Simulation summary

Within r²SCAN, Tm3Cu4Sn4 (space group Immm) is found to have a (ρλ)_max (worst transport axis) of 48.0 ×10⁻¹⁶ Ω m². Within r²SCAN, Hf6CrSi2 (hafnium chromium silicide) (space group P-62m) is found to have an unscreened plasma frequency of 1.81 eV, an rms band velocity at the Fermi level of 1.80 ×10⁵ m/s, a ρλ of 29.3 ×10⁻¹⁶ Ω m², a minimum plasma frequency of 1.57 eV, a highest plasma frequency ωp in any direction of 2.22 eV and a resistivity–mean free path product along the best axis of 21.1 ×10⁻¹⁶ Ω m². Within r²SCAN, InKO6Se2 (space group Pnma) (at a temperature of 300 K) is found to have a Λ_median of heat-carrying phonons of 19 nm, a thermal-conductivity-weighted median phonon group velocity of 2.2 km/s and a τ_median of heat-conducting phonons of 8.1 ps. Ag2SeSnTe2 (space group Cmc21) was studied in r²SCAN+rVV10, where its mean Ag on-site force constant equals 50 N/m, its mean Sn on-site force constant equals 147 N/m, its mean Te on-site force constant equals 106 N/m and its mean Se on-site force constant equals 98 N/m. A (001) slab of Mg-Pd compound MgPd2 (space group Pnma) (t_film = 12.2 Å) was studied in LDA (remark: doubtful: it includes the strain energy of another functional's geometry), where its surface formation energy equals 1.81 J/m². Within r²SCAN, Ba4UN4 (space group C2/m) (remark: the magnetic order is undecided) is found to have a total magnetic moment per atom of 0.04 Bohr magnetons per atom. CaFeLaMoO6 (space group Pc) was studied in HSE, where its theoretical direct band gap equals 1.27 eV. Zn on Ti's site in La2ZnTiO6 (space group P21/c) was studied in r²SCAN with HSE06 band edges, where its number of unpaired electrons (q = 0) equals 2, its number of unpaired electrons (q = -1) equals 1 and its number of unpaired electrons (q = -2) equals 0.00.